Zr2Zn (space group I4/mmm) by DFT (r2SCAN) => shear modulus G 44 GPa, elastic modulus 115 GPa
SrAgSb (space group P63/mmc) by r²SCAN+rVV10 => shear modulus G 32.3 GPa, elastic modulus 79.6 GPa, ν 0.23, theoretical density 6.27 g cm⁻³, bulk modulus (K) 45.4 GPa, universal anisotropy 0.50
Mo3Si4 (space group I4/mmm) by DFT (r2SCAN) => shear modulus G 176 GPa, elastic modulus 420 GPa
BaYCuFeO5 (space group P4mm) by DFT (r2SCAN) => shear modulus G 66 GPa, elastic modulus 168 GPa
Ga2GeO5 (space group Pbcm) by DFT (r2SCAN) => shear modulus G 47 GPa, elastic modulus 121 GPa
C16H20Cl2CuN4O10 (space group P-1) by r²SCAN+rVV10 => shear modulus G 9.0 GPa, elastic modulus 23.1 GPa, ν 0.28, theoretical density 1.90 g cm⁻³, bulk modulus (K) 16.8 GPa, universal anisotropy 1.0
Sr2HfZrO6 (space group Fm-3m) by DFT (r2SCAN) => shear modulus G 102 GPa, elastic modulus 255 GPa, ν 0.25, theoretical density 6.36 g cm⁻³, bulk modulus (K) 171 GPa, universal anisotropy 0.32
La8Ge3AsTe4 (space group R-3m) by r²SCAN+rVV10 => shear modulus G 35.6 GPa, elastic modulus 89.2 GPa, ν 0.25, theoretical density 6.16 g cm⁻³, bulk modulus (K) 60.1 GPa, universal anisotropy 1.3